Simulation summary

Ag1 C2 Li1 (No. 187)
functional: r2SCAN+D3(BJ)-ATM+SOC
cell volume V (4 atoms): 63.92 Å³

Mo2 S1 Se3 (No. 8)
functional: vdW-DF2
cell volume V: 559.9 Å³
number of formula units Z: 4
volume per atom: 23.33 Å³